Formula, Space group, Theory, Result
Ba2UN3 (barium uranium nitride), No. 67, HSE, largest absolute integrated magnetization in any U atomic sphere 0.28 μB
BaCoIrO6, P312, HSE, largest absolute integrated magnetization in any O atomic sphere 0.12 μB